DFT-r2SCAN gives CeBeH5 in Imm2 an interband ε2 (3 eV) of 3.2 and an interband ε2 (5 eV) of 8.0.

r²SCAN+rVV10 predicts that a silver bromide (100)/zirconium silicate (110) stack has a work of separation of 0.446 J/m², a shortest distance across of 2.34 Å and an interface dipole of -0.299 eV.

r²SCAN+rVV10 with HSE06 band edges gives the H<sub>i</sub> defect in guanajuatite (bismuth selenide) (at the allowed chemical potentials that minimize its formation energy) a formation energy with Fermi level in mid gap of 0.92 eV.

DFT-r2SCAN predicts that CaZn<sub>2</sub>Ga in Amm2 has a plasma frequency of 4.31 eV, a rms Fermi velocity of 6.57 ×10⁵ m/s, a resistivity times mean free path of 18.4 ×10⁻¹⁶ Ω m², a lowest plasma frequency of 3.62 eV, a highest plasma frequency of 5.21 eV and a resistivity times mean free path along best axis of 12.9 ×10⁻¹⁶ Ω m².

DFT-r2SCAN predicts that ZrNbN2 in Pbcm has a resistivity times mean free path along worst axis of 55.5 ×10⁻¹⁶ Ω m².

DFT-HSE06 gives a (010)-oriented surface of CaAg<sub>3</sub>Ga<sub>3</sub> in P2<sub>1</sub>/m (8.7 Å thick film) a work function of 3.8 eV.

optB88-vdW predicts that a neutral Si vacancy (site 2 of 3) in Sr2Mg5Si3 in P4mm (30-atom cell) has a density of states within about 0.4 eV of the Fermi level of 0.233 states/eV per atom.

DFT-HSE06 gives V<sub>6</sub>NiBi<sub>2</sub> in P-62m a computed band gap of 0.0 eV.

r²SCAN+U predicts that NiFeV<sub>4</sub>O<sub>12</sub> in C2 has a Curie temperature of 4.7 K, a mean field temperature of 8.7 K, a Curie Weiss temperature of 4.9 K, a magnon bandwidth of 4.4 meV, a spin wave stiffness of 3.4 meV Å² and an exchange stiffness of 0.03 pJ/m.

DFT-r2SCAN predicts that Ce12Re5C15 in P-62m has a net magnetic moment of 0.3 μB/atom.

r²SCAN+U gives Ba<sub>2</sub>CaBi<sub>2</sub>CuF<sub>14</sub> in C2/c an other spins edge below the valence band top of 0.03 eV and an other spins edge above the conduction band bottom of 2.65 eV.

r²SCAN+rVV10 with HSE06 band edges predicts that CaTa<sub>4</sub>O<sub>11</sub>(10-12) with a molybdenum phosphide (10-10) overlayer (remark: this method failed a lab check: a barrier's change between two metals on one substrate) has an electron barrier of 1.53 eV and a hole barrier of 3.42 eV.